Computed values

Compound	Symmetry	System	Theory	Result
Ni2Si3	P63/mmc	-	r2SCAN	density of states within about 0.2 eV of the Fermi level 0.267 states/eV per atom
Fe3Al2Ge	P63/mmc	(20-23) surface	r2SCAN	surface energy 1.65 J/m2
BaAu$_{2}$O$_{4}$	I4$_{1}$/a	-	HSE06	calculated least direct gap 3.13 eV; calculated band gap with spin-orbit coupling 3.02 eV; calculated least direct gap with spin-orbit coupling 3.02 eV
BiFeSbO$_{6}$	P$\bar{3}$	-	r2SCAN+U	vibrational free energy (50 K) 65 meV/atom; vibrational free energy (100 K) 63 meV/atom; vibrational free energy (200 K) 54 meV/atom; vibrational free energy (298 K) 37 meV/atom; vibrational free energy (600 K) -50 meV/atom; vibrational free energy (1000 K) -221 meV/atom